Computed values

We ran r2SCAN+rVV10 on PuCdRb2Se4 (P2/m) and found that its electron effective mass m* is 13.00 m₀. We ran r²SCAN on AlHfFe2 (Fm-3m) and found that its absolute value of the spin moment μS at the Fe site (SOC included) is 2.21 μ_B. When VHf2Se6 (R-3) is calculated with r2SCAN+D3(BJ)+SOC, the net magnetic moment μ is 0.1 Bohr magnetons per atom. When Ru2CsO8 (R-3m) is calculated with r²SCAN, the ε2^inter(0.5 eV) is 0.23, the ε2^inter(0.75 eV) is 0.00, the ε2^inter(1 eV) is 0.00, the ε2^inter(1.25 eV) is 0.00, the ε2^inter(1.5 eV) is 0.00 and the ε2^inter(2 eV) is 0.00. We ran r2SCAN+rVV10 on Sn2RbCl5 (I4/mcm) and found that its E_hull is 0.0 meV atom⁻¹, its cohesive energy (E_coh) is 3.32 eV per atom, its density is 3.70 g/cm³ and its formation energy with SOC is -1.522 eV per atom. We ran r²SCAN on PdRhCoTa (Pmmm) and found that its stiffness matrix element C11 is 333 GPa, its stiffness matrix element C12 is 191 GPa, its stiffness matrix element C13 is 179 GPa, its stiffness matrix element C22 is 394 GPa, its stiffness matrix element C23 is 165 GPa and its stiffness matrix element C33 is 334 GPa. When KSH (P21/m) is calculated with r²SCAN, the stiffness matrix element C11 is 22.8 GPa, the stiffness matrix element C12 is 17.8 GPa, the stiffness matrix element C13 is 5.3 GPa, the stiffness matrix element C22 is 28.6 GPa, the stiffness matrix element C23 is 7.1 GPa and the stiffness matrix element C33 is 36.3 GPa. We ran HSE06+D3 on C3H3IN2O3 (P21/m) and found that its density is 2.493 g/cm³, its mean NN distance is 1.287 Å, its a is 7.003 Å, its lattice constant b is 6.704 Å, its c is 7.209 Å and its lattice angle β of the conventional cell is 107.7 deg.